Computed values

* Ag$_2$Ba$_2$AsP in P$\bar{6}$m2: HSE06 + SOC undoped conductivity over relaxation time (600 K) 0.0050 ×10¹⁸ per Ω m s, undoped conductivity over relaxation time (900 K) 0.11 ×10¹⁸ per Ω m s
* Sn$_3$S$_4$ in C2/m: r2SCAN + SOC (remark: The undoped crystal's own electrons and holes change the coefficient by 10 μV/K or more up to 10¹⁸ per cm³ at 600 K and up to 10¹⁹ at 900 K, and the second set's often at heavier doping and lower temperature too. Those values, of which some even have their sign reversed, hang on the gap, and on giving electrons and holes the same relaxation time. r2SCAN usually makes a gap too narrow. HSE06 gives these bands a gap of 0.73 eV) undoped conductivity over relaxation time (best conducting, 300 K) 0.00041 ×10¹⁸ per Ω m s, undoped conductivity over relaxation time (best conducting, 600 K) 0.095 ×10¹⁸ per Ω m s, undoped conductivity over relaxation time (best conducting, 900 K) 0.71 ×10¹⁸ per Ω m s, undoped conductivity over relaxation time (second, 300 K) 0.00010 ×10¹⁸ per Ω m s, undoped conductivity over relaxation time (second, 600 K) 0.030 ×10¹⁸ per Ω m s, undoped conductivity over relaxation time (second, 900 K) 0.31 ×10¹⁸ per Ω m s
* Ca3AlAs3 in Pnma: HSE06 + SOC undoped conductivity over relaxation time (a, 600 K) 1e-05 ×10¹⁸ per Ω m s, undoped conductivity over relaxation time (a, 900 K) 0.0012 ×10¹⁸ per Ω m s, undoped conductivity over relaxation time (b, 600 K) 3.6e-05 ×10¹⁸ per Ω m s, undoped conductivity over relaxation time (b, 900 K) 0.0046 ×10¹⁸ per Ω m s, undoped conductivity over relaxation time (c, 600 K) 8.5e-06 ×10¹⁸ per Ω m s, undoped conductivity over relaxation time (c, 900 K) 0.00085 ×10¹⁸ per Ω m s
* Ba2Ag2HfSe5 in C2/m: r2SCAN + SOC (remark: The undoped crystal's own electrons and holes change the coefficient by 10 μV/K or more up to 10¹⁸ per cm³ at 600 K and up to 10¹⁹ at 900 K, and the second set's often at heavier doping and lower temperature too. Those values, of which some even have their sign reversed, hang on the gap, and on giving electrons and holes the same relaxation time. r2SCAN usually makes a gap too narrow. HSE06 gives these bands a gap of 0.85 eV) undoped conductivity over relaxation time (300 K) 0.00031 ×10¹⁸ per Ω m s, undoped conductivity over relaxation time (600 K) 0.058 ×10¹⁸ per Ω m s, undoped conductivity over relaxation time (900 K) 0.42 ×10¹⁸ per Ω m s